First-principles data

Crystal  Symmetry  Theory  T$_{vis}$ of a 10 nm film [%]  Hyperbolic bandwidth [eV]  Interband ε$_{2}$ averaged over 800–2500 nm
La$_{2}$NS  R$\bar{3}$m  r²SCAN  90  0.00  11
Ca2AuZn  P21/m  r²SCAN  51  0.00  29